Au3Sb4Tm3 in I-43d by DFT (r2SCAN) => root-mean-square displacement of Tm along one axis at 298 K 0.096 Å, root-mean-square displacement of Au along one axis at 298 K 0.096 Å, root-mean-square displacement of Sb along one axis at 298 K 0.084 Å
B2 YZn in Pm-3m by DFT (r2SCAN) => root-mean-square displacement of Y along one axis at 298 K 0.098 Å, root-mean-square displacement of Zn along one axis at 298 K 0.119 Å
Ag2AlGaO4 in P-3m1 by DFT (r2SCAN) => root-mean-square displacement of Ag along one axis at 298 K 0.082 Å, root-mean-square displacement of Ga along one axis at 298 K 0.064 Å, root-mean-square displacement of Al along one axis at 298 K 0.064 Å, root-mean-square displacement of O along one axis at 298 K 0.070 Å
alpha-Ga4GeO8 by DFT (r2SCAN) => root-mean-square displacement of Ga along one axis at 298 K 0.061 Å, root-mean-square displacement of Ge along one axis at 298 K 0.058 Å, root-mean-square displacement of O along one axis at 298 K 0.073 Å